Calculated properties

We ran r²SCAN+U on SrFeF4 in C2/c and found that its energy above hull (E_hull) is 30 meV/atom and its theoretical density is 4.22 g/cm3.
When CaMnOSe in Pca21 is calculated with DFT-r2SCAN, the energy above hull (E_hull) is 7 meV/atom, the cohesive energy of the solid is 4.78 eV atom⁻¹ and the theoretical density is 4.01 g/cm3.
We ran r²SCAN+rVV10 on C6H4F8N2P4 in P-1 and found that its energy above hull (E_hull) is 216 meV/atom, its cohesive energy of the solid is 4.71 eV atom⁻¹ and its theoretical density is 2.01 g/cm3.
We ran DFT-r2SCAN on NaCrVSe4 in Pm and found that its energy above hull (E_hull) is 32 meV/atom, its cohesive energy of the solid is 3.73 eV atom⁻¹ and its theoretical density is 4.56 g/cm3.
Experimentally, LaPO4 (monazite, P21/c) has a density of 5.08 g/cm³ (calculated from cell). We ran DFT-r2SCAN on rhabdophane-type LaPO4 and found that its energy above hull (E_hull) is 36 meV/atom, its cohesive energy of the solid is 6.38 eV atom⁻¹ and its theoretical density is 3.97 g/cm3.
When C12H8FN2O2V in P-1 is calculated with r²SCAN+rVV10, the energy above hull (E_hull) is 202 meV/atom, the cohesive energy of the solid is 5.49 eV atom⁻¹ and the theoretical density is 1.84 g/cm3.
When Sr3Al3TaSi2O14 in P321 is calculated with DFT-r2SCAN, the energy above hull (E_hull) is 0.0 meV/atom, the cohesive energy of the solid is 6.50 eV atom⁻¹, the theoretical density is 4.55 g/cm3 and the ΔEf with SOC is -3.320 eV atom⁻¹.
When Ca5Nb4O15 in P-3m1 is calculated with DFT-r2SCAN, the energy above hull (E_hull) is 94 meV/atom, the cohesive energy of the solid is 6.40 eV atom⁻¹ and the theoretical density is 4.43 g/cm3.
When EuTmCuS3 in Cmcm is calculated with DFT-r2SCAN (remark: 4f levels left out), the energy above hull (E_hull) is 0.0 meV/atom, the theoretical density is 6.42 g/cm3 and the net magnetisation (Tm-4f moments not included) is 7 μB per formula unit.
When Fr3O4At in Imm2 is calculated with r²SCAN+rVV10, the energy above hull (E_hull) is 17 meV/atom, the theoretical density is 7.35 g/cm3 and the ΔEf with SOC is -1.098 eV atom⁻¹.
We ran r²SCAN+rVV10 on C14H16O in P-1 and found that its energy above hull (E_hull) is 106 meV/atom, its cohesive energy of the solid is 4.92 eV atom⁻¹ and its theoretical density is 1.31 g/cm3.
We ran DFT-r2SCAN on CaPuO4 in R-3m and found that its energy above hull (E_hull) is 0.0 meV/atom, its cohesive energy of the solid is 5.76 eV atom⁻¹, its theoretical density is 7.66 g/cm3 and its ΔEf with SOC is -3.055 eV atom⁻¹.
When AuPaI6 in P-1 is calculated with r²SCAN+rVV10, the energy above hull (E_hull) is 12 meV/atom, the cohesive energy of the solid is 3.19 eV atom⁻¹, the theoretical density is 6.04 g/cm3 and the ΔEf with SOC is -0.767 eV atom⁻¹.
We ran DFT-r2SCAN on Ag2GeO4 in Fddd and found that its energy above hull (E_hull) is 75 meV/atom, its cohesive energy of the solid is 3.79 eV atom⁻¹ and its theoretical density is 6.45 g/cm3.
When K2Np2HfSe6 in C2/m is calculated with r²SCAN+rVV10, the energy above hull (E_hull) is 21 meV/atom, the cohesive energy of the solid is 4.86 eV atom⁻¹, the theoretical density is 5.91 g/cm3 and the ΔEf with SOC is -1.679 eV atom⁻¹.
We ran r²SCAN+rVV10 on Rb2Sc2HfS6 in C2/m and found that its energy above hull (E_hull) is 0.0 meV/atom, its cohesive energy of the solid is 5.21 eV atom⁻¹, its theoretical density is 3.74 g/cm3 and its ΔEf with SOC is -2.009 eV atom⁻¹.
We ran r²SCAN+rVV10 on Tl3YS3 in P21/m and found that its energy above hull (E_hull) is 0.0 meV/atom, its cohesive energy of the solid is 4.13 eV atom⁻¹, its theoretical density is 6.67 g/cm3 and its ΔEf with SOC is -1.124 eV atom⁻¹.
We ran r²SCAN+rVV10 on RbRuH2Cl8 in P-1 and found that its energy above hull (E_hull) is 11 meV/atom, its cohesive energy of the solid is 2.87 eV atom⁻¹ and its theoretical density is 2.84 g/cm3.
We ran r²SCAN+rVV10 on C21H12OS2 in P2/c and found that its energy above hull (E_hull) is 214 meV/atom, its cohesive energy of the solid is 5.49 eV atom⁻¹ and its theoretical density is 1.56 g/cm3.
We ran DFT-r2SCAN on K4CdF6 in R-3c and found that its energy above hull (E_hull) is 4 meV/atom, its cohesive energy of the solid is 3.71 eV atom⁻¹ and its theoretical density is 3.29 g/cm3.
We ran r²SCAN+rVV10 on NaCuSnCl6 in P-31c and found that its energy above hull (E_hull) is 25 meV/atom, its cohesive energy of the solid is 3.13 eV atom⁻¹, its theoretical density is 3.29 g/cm3 and its ΔEf with SOC is -1.282 eV atom⁻¹.
When Rb2TiBr5 in Pmmm is calculated with r²SCAN+U+rVV10, the energy above hull (E_hull) is 34 meV/atom and the theoretical density is 3.61 g/cm3.
We ran r²SCAN+rVV10 on C8H6N2S3 in P21/c and found that its energy above hull (E_hull) is 181 meV/atom, its cohesive energy of the solid is 4.97 eV atom⁻¹ and its theoretical density is 1.70 g/cm3.
When LiCuHfSe3 in P21/m is calculated with DFT-r2SCAN, the energy above hull (E_hull) is 7 meV/atom, the cohesive energy of the solid is 4.42 eV atom⁻¹, the theoretical density is 6.48 g/cm3 and the ΔEf with SOC is -1.184 eV atom⁻¹.
We ran r²SCAN+U+rVV10 on CsCrBr3 in C2/c and found that its energy above hull (E_hull) is 0.0 meV/atom and its theoretical density is 4.47 g/cm3.
When Cs2Mo5O16 in C2/c is calculated with DFT-r2SCAN, the energy above hull (E_hull) is 0.0 meV/atom, the cohesive energy of the solid is 5.43 eV atom⁻¹ and the theoretical density is 4.55 g/cm3.
We ran r²SCAN+rVV10 on NaTl3Np2Te6 in C2/m and found that its energy above hull (E_hull) is 37 meV/atom, its cohesive energy of the solid is 3.61 eV atom⁻¹, its theoretical density is 7.50 g/cm3 and its ΔEf with SOC is -0.813 eV atom⁻¹.
We ran r²SCAN+rVV10 on Cs3CuCl5 in Ibam and found that its energy above hull (E_hull) is 24 meV/atom, its cohesive energy of the solid is 3.29 eV atom⁻¹ and its theoretical density is 3.55 g/cm3.
We ran r²SCAN+rVV10 on K2ReBr5Cl in I4mm and found that its energy above hull (E_hull) is 6 meV/atom, its cohesive energy of the solid is 3.31 eV atom⁻¹, its theoretical density is 4.36 g/cm3 and its ΔEf with SOC is -1.238 eV atom⁻¹.
We ran r²SCAN+rVV10 on C16H14F3NO3 in P-1 and found that its energy above hull (E_hull) is 324 meV/atom, its cohesive energy of the solid is 4.96 eV atom⁻¹ and its theoretical density is 1.59 g/cm3.
When Ag2PbZrF8 in Pmmm is calculated with DFT-r2SCAN, the energy above hull (E_hull) is 60 meV/atom, the cohesive energy of the solid is 4.45 eV atom⁻¹, the theoretical density is 6.21 g/cm3 and the ΔEf with SOC is -2.646 eV atom⁻¹.
We ran r²SCAN+rVV10 on C12H13F3N2O5 in P1 and found that its energy above hull (E_hull) is 242 meV/atom, its cohesive energy of the solid is 4.83 eV atom⁻¹ and its theoretical density is 1.70 g/cm3.